Calculated properties

Within r2SCAN+rVV10, rhombohedral TlAgBi2Se4 (R-3m) is found to have a unit-cell volume (hexagonal axes) of 644.6 Å³ and a number of formula units Z of 3.

Within EAM (force field), tetragonal Ti4FeCo3 (P4/mmm) is found to have a volume of the conventional unit cell (8 atoms) of 113.2 Å³ and a volume per atom of 14.14 Å³.